Simulation summary

[r2SCAN+rVV10, harmonic] Cs2Tl3I5Br2 (P4/mmm): band-edge frequency ratio f_upper/f_lower of the first phononic bandgap calculated with r2SCAN (1 if no gap exists) = 1.32, zero-point energy E_ZP from r2SCAN phonons = 10.6 meV atom⁻¹, phonon entropy at 298 K calculated with r2SCAN = 727 J/(mol K)
[r2SCAN, harmonic] tetragonal CaHg2 (#139): band-edge frequency ratio f_upper/f_lower of the first phononic bandgap calculated with r2SCAN (1 if no gap exists) = 1.51, zero-point energy E_ZP from r2SCAN phonons = 16.2 meV atom⁻¹, phonon entropy at 298 K calculated with r2SCAN = 153.6 J/(mol K)
[r2SCAN, harmonic] tetragonal ThAu2Al2 (#139), element: Au: band-edge frequency ratio f_upper/f_lower of the first phononic bandgap calculated with r2SCAN (1 if no gap exists) = 1.16, zero-point energy E_ZP from r2SCAN phonons = 29.3 meV atom⁻¹, phonon entropy at 298 K calculated with r2SCAN = 191.5 J/(mol K), centroid of the Au-projected phonon DOS calculated with r2SCAN = 92 cm-1, Au-sublattice mean force constant at the r2SCAN level = 129 N/m, RMS displacement of Au along one axis at 0 K (r2SCAN) = 0.0338 angstrom
[r2SCAN, harmonic] tetragonal NbBe2B2 (#139): band-edge frequency ratio f_upper/f_lower of the first phononic bandgap calculated with r2SCAN (1 if no gap exists) = 1.52, zero-point energy E_ZP from r2SCAN phonons = 90.1 meV atom⁻¹, phonon entropy at 298 K calculated with r2SCAN = 57.0 J/(mol K)